DFT results

* Li₂KRbSe₂ (P4mm, tetragonal): DFT-PBEsol elastic Debye temperature 240.1 K
* WZnN₂ (P6₃/mmc, hexagonal): DFT-r2SCAN elastic Debye temperature 510.4 K
* Ir₂O₂F₃ (C2/c, monoclinic): DFT-PBEsol elastic Debye temperature 346.6 K
* Ga₇P₆Sb (Cm, monoclinic): PET-OMAD-S (machine-learned potential) elastic Debye temperature 362.0 K
* PdMoS₄ (P2₁/c, monoclinic): DFT-PBEsol elastic Debye temperature 449.5 K
* WGe₅C₆ (C222, orthorhombic): GFN1-xTB (tight binding) elastic Debye temperature 499.7 K
* Sc3AsTe3 (P21/m): DFT-PBEsol elastic Debye temperature 263.1 K
* RbAuF6 (R-3): BEEF-vdW elastic Debye temperature 165.2 K
* Ba₂NI (R-3m, rhombohedral): DFT-PBEsol elastic Debye temperature 189.8 K
* LaLi₂NaP₂ (P-3m1, trigonal): DFT-PBEsol elastic Debye temperature 439.7 K
* Zn₅CdS₄Se₂ (P3m1, trigonal): DFT-PBEsol elastic Debye temperature 294.2 K
* TaBaP₂ (R-3m, rhombohedral): DFT-HSE06 elastic Debye temperature 326.5 K
* PbHgBeSe₄ (I-4, tetragonal): DFT-r2SCAN elastic Debye temperature 177.4 K
* KHBr2 (R-3m): HISS elastic Debye temperature 90.93 K
* Zr3CP (Cmcm): DFT-PBEsol elastic Debye temperature 524.6 K
* Zr3Co4Ge4 (Immm): DFT-PBEsol elastic Debye temperature 458.9 K
* BeAl2SiAs4 (I-42m): DFT-PBEsol elastic Debye temperature 415.5 K
* Cs2Se5 (C2/m): DFT-r2SCAN elastic Debye temperature 137.7 K
* Ag₄PtCu (C2/m, monoclinic): DFT (LDA) elastic Debye temperature 252.0 K
* PdNbZr₂ (P4/mmm, tetragonal): DFT-PBEsol elastic Debye temperature 288.0 K
* FeCrLa₂B₈ (Amm2, orthorhombic): PET-OMat-S (machine-learned potential) elastic Debye temperature 704.1 K
* Bi₂Ca₅O₂ (P4/mmm, tetragonal): HISS+SOC elastic Debye temperature 305.5 K
* MoSnTe₄ (Cm, monoclinic): rVV10 elastic Debye temperature 147.7 K
* Mg2AgInSe4 (I-42m): DFT-HSE06 elastic Debye temperature 210.6 K
* Ag₂BeSiTe₄ (I-4, tetragonal): DFT-PBEsol elastic Debye temperature 210.5 K
* In₄BSb₅ (R3m, rhombohedral): DFT-PBEsol elastic Debye temperature 199.7 K
* MgBa₂S₂I₂ (I4/mmm, tetragonal): DFT-PBEsol elastic Debye temperature 216.5 K
* InCo₂Mn (Fm-3m, cubic): optB88-vdW elastic Debye temperature 368.4 K
* FrAgCu2S2 (C2/m): DFT-PBEsol elastic Debye temperature 142.4 K
* In₃BP₄ (Amm2, orthorhombic): DFT-PBEsol elastic Debye temperature 302.3 K
* Ti₂FeSi₂ (Immm, orthorhombic): DFT-r2SCAN elastic Debye temperature 654.2 K
* Zr3ZnP (Cmcm): DFT-PBEsol elastic Debye temperature 333.2 K